Simulation summary

r2SCAN run on Ba₃Lu₂O₇ (space group I4/mmm) finished: magnetic moment per formula unit = 1.99 μB
r2SCAN run on Be₅Si₂N₆ (space group C2/c) finished: total spin moment per formula unit = 0.00 μB
rev-vdW-DF2 run on Hf₂Ta₂PdSe (space group P4/nmm) finished: total magnetic moment = 0.00 μB per formula unit
r2SCAN run on BaAgF₆ (space group R-3m) (remark: the magnetic order is undecided) finished: net magnetic moment = 1.00 μB/formula unit
r2SCAN run on boron arsenide (space group P6₃mc) finished: total magnetic moment = 0.00 μB per formula unit
HSE06 run on AuFeF₆ (space group P-1) (remark: other calculations of this phase find no net moment) finished: net magnetisation per formula unit = 5.00 μ_B
r2SCAN+rVV10 run on Cd₄GeSe₆ (space group Cc) finished: net magnetic moment = 0.00 μB per formula unit
r2SCAN run on Hf2Fe5AlB2 (space group P4/mbm) finished: magnetic moment = 4.8 μB per formula unit
r2SCAN+rVV10 run on MgInSe₂ (space group I-4) finished: total magnetic moment = 0.00 μB/formula unit
r2SCAN+rVV10 run on FrBaP (space group R-3m) finished: total magnetic moment = 0.00 μB/formula unit
PBEsol run on TlSe-type thallium indium ditelluride finished: total spin moment = 0.00 μB per formula unit
r2SCAN run on W6Ni3Si4 (space group C2/m) finished: total magnetization = 0.00 μB per formula unit
r2SCAN+U run on Cs₂NaCeF₆ elpasolite finished: magnetic moment = 1.0 μB per formula unit
HSE06 run on GeCr₂VSe₂S₄ (space group P1) (remark: another spin order may be lower) finished: magnetic moment per formula unit = 7.07 μB
r2SCAN+rVV10 run on skutterudite Sn₃Ir₂S₃ finished: total magnetic moment = 0.00 μB per formula unit
r2SCAN+rVV10 run on Tl2PbCr2O8 (space group R-3m) finished: magnetic moment = 0.00 μB per formula unit
r2SCAN+U run on jacobsite (manganese ferrite) finished: magnetic moment = 5.00 μB/formula unit
r2SCAN run on SrEuSi₂Ge₂ (space group Imm2) (remark: another spin order may be lower) finished: total magnetic moment per formula unit = 6.83 μB
r2SCAN run on MnHfBr₆ (space group R-3) (remark: another spin order may be lower) finished: total magnetic moment per formula unit = 5.00 μB
r2SCAN+rVV10 run on RbRa₂Br₅ (space group I4/mcm) finished: total magnetization = 0.00 μB per formula unit
N12 run on C₁₆H₂₄F₄CuN₂ (space group C2) (remark: another spin order may be lower) finished: magnetic moment per formula unit = 1.00 μB
PBE+D3(BJ) run on VPtTe₄ (space group P2/m) (remark: other calculations of this phase find no net moment) finished: net magnetic moment = 1.61 μB/formula unit
r2SCAN run on Sm₂GeO₅ (space group P2₁/c) (remark: 4f moments left out) finished: net moment per formula unit = 0.00 μB
LDA run on B1 chromium nitride (remark: not the ground state) finished: net magnetic moment = 1.37 μB/formula unit